Computed values

HSE06 run on ordered Ga0.5Al1.5O3 (space group P-1), Ga 2p3/2 level finished: binding energy relative to the valence band maximum = 1112.25 eV
PBEsol+SOC run on TaNiCo2Cu2 (space group Imm2) finished: density of states within about 0.4 eV of the Fermi energy = 0.954 states/eV per atom, largest atomic spin magnetic moment = 0.813 μB, largest single-atom μ_orb (magnitude) = 0.061 μB